## Ra(OH)At·4H2O (space group P-1)
hybrid DFT (HSE06) results
computed energy band gap of an isolated layer: 4.49 eV

## rhenium ditelluride (space group P1̄)
r2SCAN+rVV10 results
computed energy band gap of an isolated layer: 1.05 eV
computed minimum vertical band gap of the free-standing layer: 1.30 eV
computed E_g (monolayer, with SOC): 0.99 eV

## AcSI (space group R3̄m)
hybrid DFT (HSE06) results
computed energy band gap of an isolated layer: 4.13 eV

## CaThBr6 (space group Pmma)
hybrid DFT (HSE06) results
computed energy band gap of an isolated layer: 3.30 eV

## SnSiSe₃ (space group P2₁/c)
hybrid DFT (HSE06) results
computed energy band gap of an isolated layer: 2.50 eV

## MoAs₂O₇ (space group P2₁/c)
hybrid DFT (HSE06) results
computed energy band gap of an isolated layer: 4.22 eV

## C₁₂H₁₀O₂PbS₂ (space group P2₁/c)
hybrid DFT (HSE06) results
computed energy band gap of an isolated layer: 1.86 eV

## Ba2RhZn (space group P63/mmc)
r2SCAN+rVV10 results
computed energy band gap of an isolated layer: 0.00 eV

## aluminum oxide chloride (space group Pca2₁)
hybrid DFT (HSE06) results
computed energy band gap of an isolated layer: 5.89 eV

## ZnInF₃ (space group Cmcm)
hybrid DFT (HSE06) results
computed energy band gap of an isolated layer: 0.77 eV

## Sr3CaBr8 (space group R-3m)
r2SCAN+rVV10 results
computed energy band gap of an isolated layer: 5.61 eV
computed minimum vertical band gap of the free-standing layer: 5.68 eV

## SrGeI₄ (space group C2/m)
hybrid DFT (HSE06) results
computed energy band gap of an isolated layer: 3.24 eV